Computed values

Compound & Symmetry & Method & Elastic tensor component C$_{11}$ [GPa] & Elastic tensor component C$_{12}$ [GPa] & Elastic tensor component C$_{13}$ [GPa] & Elastic tensor component C$_{33}$ [GPa] & Elastic tensor component C$_{44}$ [GPa] & Elastic tensor component C$_{66}$ [GPa] \\
\hline
Sr$_2$AuSn & P4/mmm & r2SCAN meta-GGA & 63.8 & 24.5 & 26.1 & 78.7 & 25.4 & 22.1 \\
FePt$_2$Au & P4/mmm & r2SCAN meta-GGA & 282 & 133 & 184 & 249 & 62.9 & 45.7 \\